r2SCAN+U predicts that MnGaTeO6 (#15) (at T = 600 K) has a 50% quantile of the κ_L-weighted phonon frequency distribution of 82 cm^-1 and a 90% quantile of the κ_L-weighted phonon frequency distribution of 254 cm^-1.
r2SCAN+U shifted to the HSE06 gap predicts that RbKCoO3 (#11) has a refractive index at 589 nm for light polarized at 17° to a of 2.07, a principal index of refraction at λ = 589 nm with vibration direction 36° from c of 2.10 and a n (E ∥ b, λ = 589 nm) of 2.49.
PBEsol gives K2CdSnO4 (#82) an average volume per atom of 18 Å3/atom.
r²SCAN predicts that LiNdGeO4 (#60) (at T = 300 K) has an ω at 50% κ_ph accumulation (100 nm grains) of 73 cm^-1 and an ω at 90% κ_ph accumulation (100 nm grains) of 209 cm^-1.
r²SCAN predicts that MgTi2FeIr2Al2 (#115) has an electron occupation of the 3d subshell per titanium atom of 3.0, a DOS-weighted average of E − E_F over occupied Ti 3d states of -2.28 eV, an electron occupation of the 3d subshell per iron atom of 6.9, a DOS-weighted average of E − E_F over occupied Fe 3d states of -1.96 eV, an electron occupation of the 5d subshell per iridium atom of 8.1 and a DOS-weighted average of E − E_F over occupied Ir 5d states of -3.41 eV.
r2SCAN+rVV10 gives CsYbBr3 (#221) a ΔE_f of -2.2 eV per atom.
r2SCAN+rVV10 gives La4IrS3 (Cmmm) a σ_abs/V for a small spherical nanoparticle in water at λ = 400–700 nm of 12 μm²/μm³ and a σ_abs/V for a small spherical nanoparticle in water at λ = 700–1350 nm of 14 μm²/μm³.
r²SCAN predicts that Sc3PtN (#62) has a G of 53.6 GPa, a Young's modulus of elasticity of 142 GPa, a transverse contraction ratio of 0.33, a density ρ of 6.95 g/cm^3, a bulk modulus (K) of 136 GPa and an elastic anisotropy (universal index) of 0.56.
r²SCAN predicts that ordered ZnTe0.5S0.5 (#8) has an electron polaron coupling constant α of 0.384, a binding energy of the electron polaron of 13 meV, an effective mass of the electron polaron of 0.17 mₑ, a hole polaron coupling constant (Froehlich alpha) of 0.739, an E_bind of the hole polaron of 25 meV and a m_pol (holes) of 0.44 mₑ.
r2SCAN+U+rVV10 gives the (001) surface of RbTiBr3 (P-1) (ending in RbBr over 2 Br) a half the trace of the surface stress tensor (tensile positive) of 0.0 N/m.
r²SCAN predicts that Ba2Pd2In (C2/c) has a G of 17.3 GPa, a Young's modulus of elasticity of 46.1 GPa, a transverse contraction ratio of 0.33, a density ρ of 7.07 g/cm^3, a bulk modulus (K) of 46.0 GPa and an elastic anisotropy (universal index) of 0.27.
r2SCAN+U gives ordered K0.5Na0.5NiO2 (#1) a bulk modulus B_0 of 51 GPa.
PET-OMAD-S (machine-learned potential) gives ordered ZnCuAs0.75P0.25 (#107) a lowest q = 0 optical phonon frequency ν_opt (minus sign if imaginary) of -35.40 cm^-1.
r2SCAN+U gives K2TlNpCl6 (P21/c) an electron occupation of the 5f subshell per neptunium atom of 4.2, a normalized first moment of the occupied Np 5f projected density of states about the VBM of -0.31 eV, an electron occupation of the 3p subshell per chlorine atom of 5.5 and a normalized first moment of the occupied Cl 3p projected density of states about the VBM of -3.15 eV.
r²SCAN predicts that the LaFe3O6(21-1) surface (#5) (remark: perhaps lowered by a distortion) has a surface energy per unit area of 0.9 J/m2.
r2SCAN+rVV10 gives the 121Sb Mössbauer spectrum of SbAs3Te6 (#11) a δ(Sb) relative to InSb of -5.27 mm/s, a Sb Mössbauer quadrupole coupling constant e²qQ of -3.57 mm/s, an EFG tensor eigenvalue V_zz for Sb of 8.15 ×10²¹ V/m² and a (V_xx − V_yy)/V_zz at the Sb site of 0.86.
r²SCAN predicts that BaPd4As2 (#65) has an absorptive part of the interband relative permittivity at 0.5 eV of 29, an absorptive part of the interband relative permittivity at 0.75 eV of 23, an absorptive part of the interband relative permittivity at 1 eV of 19, an absorptive part of the interband relative permittivity at 1.25 eV of 15, an absorptive part of the interband relative permittivity at 1.5 eV of 13 and an absorptive part of the interband relative permittivity at 2 eV of 12.
r²SCAN predicts that BaLaIn2Sn2 (#164) has an interband ε_2 averaged over 800–2500 nm of 10.
PET-OMat-S (machine-learned potential) gives TiMn2Ga5 (#139) (remark: without LO-TO splitting) a highest optical phonon frequency at Γ of 252 cm^-1.
HSE06 predicts that Rb2U2HfSe6 (C2/m) has a calculated minimum direct band gap of 0.99 eV.
r2SCAN+rVV10 gives a SiO2(101) [P4_32_12]/YNiBi(110) stack a closest atomic contact across the interface of 2.12 Å.
r2SCAN + spin-orbit coupling predicts that electron carriers in Ag2ZnSiTe4 (#121) (remark: The undoped crystal's own electrons and holes change the coefficient by 10 μV/K or more up to 10¹⁸ per cm³ at 600 K and up to 10¹⁹ at 900 K, and the second set's often at heavier doping and lower temperature too. Those values hang on the gap, and on giving electrons and holes the same relaxation time. r2SCAN usually makes a gap too narrow. HSE06 gives these bands a gap of 0.75 eV) has a largest ratio of power factor to scattering time at room temperature of 4.5 ×10¹⁰ W/(m K² s), a largest ratio of power factor to scattering time at 600 K of 17 ×10¹⁰ W/(m K² s) and a largest ratio of power factor to scattering time at 900 K of 32 ×10¹⁰ W/(m K² s).
r²SCAN gives Ba3Al10TiO20 (C2/m) a constant-volume specific heat (Cv, 298 K) of 0.556 J/(g K).
PBEsol predicts that Co3InSn2 (#191) has a G of 66 GPa and a Young's modulus of elasticity of 171 GPa.